Ti₄C₃P (space group R-3m); DFT-r2SCAN; volume of the conventional unit cell (hexagonal axes, 24 atoms): 272.9 Å³
Zr₂CN (space group P4/mmm); DFT-PBE; volume of the conventional unit cell: 50.33 Å³; number of formula units Z: 1
C₁₄H₁₂F₄Br₂N₂ (space group P2₁/c); r2SCAN+D3(BJ) (remark: doubtful: the cell isn't fully relaxed); volume of the conventional unit cell: 745.3 Å³; number of formula units Z: 2
W₇Ti (space group Pm-3); DFT-PBE; volume of the conventional unit cell: 131.1 Å³; number of formula units Z: 1
SrZnSn2 (space group Cmcm); DFT-r2SCAN; volume of the conventional unit cell (Z = 4): 438.7 Å³
MgTiPdIn (space group F-43m); rSCAN; volume of the conventional unit cell (16 atoms): 282.5 Å³
Li₃Tl₅Ag₂O₁₀ (space group C2/m); DFT-r2SCAN; volume of the conventional unit cell (Z = 2): 520.0 Å³; volume per atom: 13.00 Å³
VCrCo₆ (space group P-6m2); DFT-r2SCAN; volume of the conventional unit cell (Z = 1): 82.57 Å³
MoIn₁₅As₁₆ (space group Fmm2); r2SCAN+rVV10; volume of the conventional unit cell: 3580 Å³; number of atoms in the cell: 128
EuB₂ZrO₆ (space group R-3c); PBE+U; volume of the conventional unit cell (hexagonal axes, Z = 6): 757.8 Å³; volume per atom: 12.63 Å³
InSiP3 (space group Pnma); DFT-r2SCAN; volume of the conventional unit cell: 410.2 Å³; number of formula units Z: 4; volume per atom: 20.51 Å³
CsYS2 (space group R-3m); DFT (LDA); volume of the conventional unit cell (hexagonal axes): 324.7 Å³; number of formula units Z: 3
GeWO₅ (space group I4mm); DFT-PBEsol; volume of the conventional unit cell: 226.5 Å³; number of atoms in the cell: 14
Sc₂Mg (space group Cmcm); DFT-HSE06; volume of the conventional unit cell: 288.3 Å³; number of atoms in the cell: 12
ullmannite nickel antimony sulfide; DFT-PBEsol; volume of the conventional unit cell: 201.0 Å³; number of formula units Z: 4; volume per atom: 16.75 Å³
CuGa2Si2As5 (space group C2); DFT-HSE06; volume of the conventional unit cell: 860.4 Å³; number of formula units Z: 4